DFT-r2SCAN run on MgOsB4 (space group Pbam) finished: unit cell volume = 227.0 Å³, number of formula units Z = 4
r2SCAN+D4 run on KAg2SbS3 (space group P-1) finished: unit cell volume (Z = 4) = 685.2 Å³
vdW-DF-cx run on lead(II) carbonate (space group R32) finished: unit cell volume (hexagonal axes) = 226.1 Å³, number of formula units Z = 3
DFT-r2SCAN run on Ta2Nb6W (space group P-1) finished: unit cell volume (Z = 1) = 159.7 Å³
DFT-PBEsol run on Ba2SbSnP (space group P2_1/m) (remark: doubtful: it relaxed to a cell whose proportions differ from the given one's by over 8%) finished: unit cell volume (10 atoms) = 364.6 Å³
r2SCAN+rVV10 run on Nb3Rh2Pb2 (space group I4/mmm) finished: unit cell volume (14 atoms) = 277.9 Å³, volume per atom = 19.85 Å³
DFT-PBEsol run on Mo2Ag3Co3 (space group Amm2) finished: unit cell volume = 223.9 Å³, number of atoms in the cell = 16
PET-MAD-S 1.6 (machine-learned potential) run on B5AlP4As2 (space group P3m1) finished: unit cell volume = 163.0 Å³, number of formula units Z = 1
DFT-PBEsol run on Pb3SnSTe3 (space group R3m) finished: unit cell volume (hexagonal axes) = 737.8 Å³, number of atoms in the cell = 24
r2SCAN+rVV10 run on sodium iron trifluoride (space group Cmcm) finished: unit cell volume (Z = 4) = 228.4 Å³
DFT (LDA) run on Ni2AgAl (space group Fmmm) finished: unit cell volume (Z = 4) = 196.0 Å³
DFT (LDA) run on cubic zirconium(IV) oxide finished: unit cell volume = 128.4 Å³, number of atoms in the cell = 12
r2SCAN+rVV10 run on LaYSe3 (space group Fddd) finished: unit cell volume (80 atoms) = 2493 Å³
DFT-PBEsol run on Zn4STe3 (space group P-43m) finished: unit cell volume = 204.4 Å³, number of formula units Z = 1
r2SCAN+rVV10 run on AgAlI4 (space group I4_1/a) finished: unit cell volume = 912.7 Å³, number of atoms in the cell = 24
DFT-r2SCAN run on Ag8In3Sn (space group R3m) finished: unit cell volume (hexagonal axes, Z = 3) = 724.5 Å³
DFT-PBEsol run on LuYTa2O8 (space group C2) finished: unit cell volume = 285.3 Å³, number of atoms in the cell = 24
r2SCAN+rVV10 run on K2CdZnCl6 (space group R-3) finished: unit cell volume (hexagonal axes) = 738.6 Å³, number of formula units Z = 3, volume per atom = 24.62 Å³
r2SCAN+SOC run on TaIrZn2 (space group F-43m) finished: unit cell volume = 236.1 Å³, number of formula units Z = 4
GFN1-xTB (tight binding) run on B2NP (space group Cm) finished: unit cell volume (Z = 6) = 212.7 Å³
DFT-PBEsol run on GeSc2SeTe3 (space group Imm2) finished: unit cell volume (Z = 2) = 372.6 Å³, volume per atom = 26.62 Å³
DFT-r2SCAN run on Hf5N2 (space group C2/c) finished: unit cell volume (28 atoms) = 461.2 Å³
MACE-MPA-0 (machine-learned potential) run on wolframite-type scandium orthotantalate (space group P2/c) finished: unit cell volume = 143.7 Å³, number of atoms in the cell = 12
DFT-PBEsol run on barium zirconium oxide (space group R-3c) finished: unit cell volume (hexagonal axes, 30 atoms) = 437.3 Å³